Calculated properties

AlBN2 [P-4m2] | PW91 | volume of the unit cell (4 atoms): 32.76 Å³